[r2SCAN] AlHSe (space group P21/m): magnetic moment per formula unit = 0.00 μB
[r2SCAN] sulvanite Cu3NbS4 (space group P-43m): total spin moment = 0.00 μB/formula unit
[HSE06] BaTlPbH (space group P3m1): total magnetic moment per formula unit = 0.00 μB
[r2SCAN+U] V3Cu2Ca3O12 (space group Fddd): magnetic moment = 1.0 μB/formula unit
[AM05] Ni3Fe2 (space group I4/mmm): total spin moment per formula unit = 7.10 μB
[r2SCAN] MnLiAs (space group R-3m): magnetic moment = 0.00 μB per formula unit
[HSE06] Pb3FeMn2 (space group Cmmm): total magnetic moment = 9.97 μB per formula unit
[r2SCAN] Cu4Sr3P4F2 (space group I4/mmm): total magnetic moment = 0.00 μB/formula unit
[r2SCAN] Li2Ca2Mg15 (space group R-3m): total spin moment per formula unit = 0.00 μB
[r2SCAN+D4] Th2SbON (space group I-4m2): total spin moment per formula unit = 0.00 μB
[SCAN+rVV10] CoAgP (space group F-43m) (remark: another spin order may be lower): total spin moment = 1.61 μB per formula unit
[PBE] Mn2NiGaN (space group P4/mmm) (remark: other calculations of this phase find no net moment): magnetic moment = 3.27 μB per formula unit